Am<sub>2</sub>CsCuSe<sub>4</sub> (No. 63); r2SCAN+rVV10; energy above hull (E<sub>hull</sub>): 0.0 meV/atom; cohesion energy: 4.16 eV atom⁻¹; total density of states (TDOS) at E<sub>F</sub>: 0.62 per eV per atom; γ<sub>band</sub>: 11.76 mJ/(mol K²); density: 7.40 g/cm^3; energy of formation including the spin-orbit interaction: -1.554 eV atom⁻¹
As<sub>2</sub>Ca<sub>2</sub>Pd<sub>5</sub> (No. 123); DFT (r2SCAN); energy above hull (E<sub>hull</sub>): 46 meV/atom; cohesion energy: 4.13 eV atom⁻¹; total density of states (TDOS) at E<sub>F</sub>: 0.34 per eV per atom; γ<sub>band</sub>: 7.29 mJ/(mol K²); density: 7.80 g/cm^3
La<sub>2</sub>Mg<sub>5</sub> (No. 72); DFT (r2SCAN); energy above hull (E<sub>hull</sub>): 91 meV/atom; cohesion energy: 2.41 eV atom⁻¹; total density of states (TDOS) at E<sub>F</sub>: 0.49 per eV per atom; γ<sub>band</sub>: 7.98 mJ/(mol K²); density: 3.32 g/cm^3
Sb2Te3 (Fdd2); r2SCAN+rVV10; energy above hull (E<sub>hull</sub>): 92 meV/atom; cohesion energy: 2.66 eV atom⁻¹; total density of states (TDOS) at E<sub>F</sub>: 0.04 per eV per atom; γ<sub>band</sub>: 0.50 mJ/(mol K²); density: 6.22 g/cm^3; energy of formation including the spin-orbit interaction: -0.028 eV atom⁻¹ [measured: Sb2Te3 (R-3m): cohesive energy 2.53 eV per atom (heats of formation), density 6.488 g/cm³; Sb2Te3 (rhombohedral, R-3m): formation enthalpy -56.5 kJ/mol, or -0.117 eV/atom (298 K)]
Ce<sub>3</sub>K<sub>4</sub>MnSe<sub>8</sub> (No. 166); r2SCAN+rVV10; energy above hull (E<sub>hull</sub>): 26 meV/atom; cohesion energy: 4.38 eV atom⁻¹; total density of states (TDOS) at E<sub>F</sub>: 0.89 per eV per atom; γ<sub>band</sub>: 33.6 mJ/(mol K²); density: 4.46 g/cm^3
Ta<sub>4</sub>TiW<sub>3</sub> (No. 47); DFT (r2SCAN); energy above hull (E<sub>hull</sub>): 22 meV/atom; cohesion energy: 7.61 eV atom⁻¹; total density of states (TDOS) at E<sub>F</sub>: 0.84 per eV per atom; γ<sub>band</sub>: 15.84 mJ/(mol K²); density: 16.2 g/cm^3; energy of formation including the spin-orbit interaction: -0.061 eV atom⁻¹
Ga<sub>2</sub>LaY<sub>3</sub> (No. 26); DFT (r2SCAN); energy above hull (E<sub>hull</sub>): 31 meV/atom; cohesion energy: 4.18 eV atom⁻¹; total density of states (TDOS) at E<sub>F</sub>: 0.57 per eV per atom; γ<sub>band</sub>: 8.10 mJ/(mol K²); density: 5.38 g/cm^3
Mn<sub>5</sub>RuTi<sub>6</sub> (No. 71); DFT (r2SCAN); energy above hull (E<sub>hull</sub>): 3 meV/atom; cohesion energy: 4.46 eV atom⁻¹; total density of states (TDOS) at E<sub>F</sub>: 0.78 per eV per atom; γ<sub>band</sub>: 22.0 mJ/(mol K²); density: 6.57 g/cm^3
Pd8Sn (I4/mmm); DFT (r2SCAN); energy above hull (E<sub>hull</sub>): 1 meV/atom; cohesion energy: 4.25 eV atom⁻¹; total density of states (TDOS) at E<sub>F</sub>: 0.98 per eV per atom; γ<sub>band</sub>: 20.79 mJ/(mol K²); density: 11.65 g/cm^3; energy of formation including the spin-orbit interaction: -0.239 eV atom⁻¹
NaS<sub>2</sub>Yb (No. 166); DFT (r2SCAN); energy above hull (E<sub>hull</sub>): 0.0 meV/atom; cohesion energy: 4.16 eV atom⁻¹; total density of states (TDOS) at E<sub>F</sub>: 0.47 per eV per atom; γ<sub>band</sub>: 4.48 mJ/(mol K²); density: 4.91 g/cm^3; energy of formation including the spin-orbit interaction: -1.929 eV atom⁻¹
In<sub>2</sub>MgY (No. 123); DFT (r2SCAN); energy above hull (E<sub>hull</sub>): 0.0 meV/atom; cohesion energy: 3.17 eV atom⁻¹; total density of states (TDOS) at E<sub>F</sub>: 0.29 per eV per atom; γ<sub>band</sub>: 2.76 mJ/(mol K²); density: 5.94 g/cm^3
MnPd12Cu3 (P4/mmm); DFT (r2SCAN); energy above hull (E<sub>hull</sub>): 8 meV/atom; cohesion energy: 4.15 eV atom⁻¹; total density of states (TDOS) at E<sub>F</sub>: 0.92 per eV per atom; γ<sub>band</sub>: 34.7 mJ/(mol K²); density: 11.04 g/cm^3